Calculated properties

DFT-r2SCAN gives Eu2HF3 [Pmn21] a total magnetic moment of 14.00 μB per formula unit. r2SCANh predicts that K2CuNbS4 [Fddd] has a total magnetic moment of 0.00 μB per formula unit. DFT-PBEsol predicts that Y4Hf5N10 [R-3m] has a magnetic moment per formula unit of 0.00 μB. r2SCAN+rVV10 gives VOCl2 [Imm2] a total magnetic moment per formula unit of 0.00 μB. DFT (LDA) gives VGe3 [Pm-3n] (remark: another spin order may be lower) a magnetic moment of 1.54 μB/formula unit. DFT-r2SCAN predicts that CsNiCrF6 [Imma] has a magnetic moment of 0.00 μB per formula unit. r2SCAN+U+rVV10 gives MnTeF2 [R-3m] a magnetic moment of 5.0 μB per formula unit. DFT-r2SCAN gives Cu5AlO4 [Pnna] a net magnetic moment of 0.00 μB per formula unit. DFT-PBEsol predicts that Pd2Si [P-62m] has a total magnetic moment per formula unit of 0.00 μB. HSE12s gives Sr3Fe2PbO9 [P-3m1] (remark: another spin order may be lower) a net moment of 8.00 μB/formula unit. DFT-r2SCAN predicts that Sc6Co2Ni [Immm] has a net magnetisation of 0.00 μB per formula unit. DFT-r2SCAN gives Cs2NaRuCl6 [P-3m1] a net magnetisation per formula unit of 1.0 Bohr magnetons. rSCAN predicts that Co4Ni3Pd [P-6m2] (remark: another spin order may be lower) has a total spin moment per formula unit of 10.05 μB. DFT-r2SCAN gives MnAlSi2 [Cmcm] (remark: the magnetic order is undecided) a total magnetic moment of 2.22 μB per formula unit. DFT-HSE06 predicts that NiP2O6 [P-1] (remark: another spin order may be lower) has a magnetic moment of 2.00 μB per formula unit. DFT-r2SCAN gives NaAuTaTe3 [P21/m] a magnetic moment of 0.00 μB per formula unit. r2SCAN+rVV10 predicts that Na3SbTe3 [R3c] has a magnetic moment of 0.00 μB/formula unit. r2SCAN+rVV10 gives LiCu3Se3 [R-3] a net moment per formula unit of 0.00 μB. DFT-PBEsol predicts that Cd2AsI [I-42d] has a total spin moment of 0.00 μB/formula unit. MN15-L gives Ba2RuTaO6 [Fm-3m] a total magnetic moment of 1.0 μB/formula unit. DFT-HSE06 predicts that cotunnite PbF2 has a magnetic moment of 0.00 μB/formula unit. PBEsol+SOC predicts that LaFe2Sn [P63/mmc] (remark: another spin order may be lower) has a magnetic moment per formula unit of 3.28 μB. HISS predicts that CoPt2 [I4/mmm] has a net magnetic moment of 2.77 μB per formula unit. DFT-r2SCAN predicts that L12 TiAl3 [Pm-3m] has a net magnetic moment of 0.00 μB/formula unit.